cubic Ta7Sb (space group F4132, cubic), (211)-oriented surface | r2SCAN | E_surf: 2.41 J m⁻²
trigonal Sn2Au2CaSr (space group P-3m1, trigonal), (11-20)-oriented surface, 7.2 Å thin film | r2SCAN (remark: doubtful: it includes the strain energy of another functional's geometry) | E_surf: 0.91 J m⁻²
monoclinic Ga4Zn9Te11 (space group Cm, monoclinic), (310)-oriented surface | r2SCAN | E_surf: 0.31 J m⁻²
Nb3Al2C2 (space group P63/mmc), (0001) surface | r2SCAN | E_surf: 1.32 J m⁻²
Mn2CoAl2B2 (space group Cmmm), (010) surface | r2SCAN | E_surf: 1.90 J m⁻²
tetragonal BiSc3Te2 (space group I4/mmm, tetragonal), (001)-oriented surface, 8.8 Å thin film | PET-OMAD-S (machine-learned potential) | E_surf: 0.49 J m⁻²
CsCuScTe3 (space group Cmcm), (152) surface | r2SCAN+rVV10 | E_surf: 0.43 J m⁻²
cubic Cd26KSe26I (space group F-43m, cubic), (110)-oriented surface | r2SCAN | E_surf: 0.32 J m⁻²
orthorhombic FeNaF3 (space group Cmcm, orthorhombic), (011)-oriented surface, F termination above F and F | r2SCAN+U | E_surf: 0.59 J m⁻²
tetragonal WVO4 (space group I41md, tetragonal), (100)-oriented surface, O termination above VWO2 | r2SCAN+U | E_surf: 0.94 J m⁻²
orthorhombic Ti4GaSbO12 (space group P21212, orthorhombic), (121)-oriented surface | r2SCAN (remark: may be polar) | E_surf: 1.37 J m⁻²
trigonal Rh3LiGe6 (space group P-3m1, trigonal), (10-13)-oriented surface | r2SCAN | E_surf: 0.81 J m⁻²
orthorhombic In3AsSe2S (space group Pmn21, orthorhombic), (100)-oriented surface | r2SCAN+rVV10 | E_surf: 0.55 J m⁻²
orthorhombic Pd13Fe3 (space group Amm2, orthorhombic), (011)-oriented surface | r2SCAN | E_surf: 1.72 J m⁻²
hexagonal Rh5B4 (space group P63/mmc, hexagonal), (0001)-oriented surface, Rh termination above B | r2SCAN | E_surf: 1.84 J m⁻²
hexagonal La3Ca2Ge3 (space group P63/mcm, hexagonal), (10-10)-oriented surface | PBEsol | E_surf: 0.93 J m⁻²
SrInP (space group P4/nmm), (100) surface, 6.4 Å film | r2SCAN | E_surf: 0.81 J m⁻²
monoclinic Ta3GdO9 (space group P21/m, monoclinic), (10-1)-oriented surface, Gd termination above 2 O | r2SCAN | E_surf: 1.20 J m⁻²
KHSe3 (space group P-1), (100) surface, 18.9 Å film | HSE06 (remark: doubtful: it includes the strain energy of another functional's geometry) | E_surf: 0.10 J m⁻²
L21 Ni2MgSb, (110)-oriented surface, Ni2MgSb termination above Ni2MgSb | r2SCAN | E_surf: 0.85 J m⁻²
CrRu3 (space group Pmmn), (001) surface, 9.2 Å film | r2SCAN+rVV10 | E_surf: 3.12 J m⁻²
orthorhombic Fe2GdBaO5 (space group Pmma, orthorhombic), (001)-oriented surface, a half layer of Ba2O2 termination above Fe | r2SCAN+U | E_surf: 1.02 J m⁻²
tetragonal AgRuZrSc (space group P4mm, tetragonal), (110)-oriented surface, 4.5 Å thin film | vdW-DF3-opt1 (remark: doubtful: it includes the strain energy of another functional's geometry) | E_surf: 1.52 J m⁻²
orthorhombic GaMnSe3 (space group Pnma, orthorhombic), (100)-oriented surface, Se termination above Se and Mn | r2SCAN | E_surf: 0.31 J m⁻²
cubic Tl2SeCl6 (space group Fm-3m, cubic), (331)-oriented surface | r2SCAN | E_surf: 0.09 J m⁻²
monoclinic C6H8KN5O2 (space group C2/c, monoclinic), (100)-oriented surface, H termination above H and H | r2SCAN+rVV10 | E_surf: 0.21 J m⁻²
cubic CdRhSr2 (space group Fm-3m, cubic), (110)-oriented surface | r2SCAN | E_surf: 0.29 J m⁻²
GaSiO3 (space group P-31m), (11-20) surface | r2SCAN+rVV10 | E_surf: 1.44 J m⁻²
rhombohedral Re5WZr3 (space group R-3m, rhombohedral), (11-20)-oriented surface | r2SCAN | E_surf: 2.99 J m⁻²
orthorhombic Na2TmWO8P (space group Ibca, orthorhombic), (011)-oriented surface, Na termination above Tm | r2SCAN | E_surf: 0.71 J m⁻²
tetragonal Pt2Mg2Ba (space group I4/mmm, tetragonal), (101)-oriented surface, a half layer of Ba termination above Mg | r2SCAN | E_surf: 0.94 J m⁻²
monoclinic MnMoC (space group P21/c, monoclinic), (10-1)-oriented surface | PBEsol | E_surf: 2.74 J m⁻²